Calculated properties

EuSe2 (space group I4/mmm) by PBEsol (remark: another spin order may be lower) → total spin moment 6.35 μB/formula unit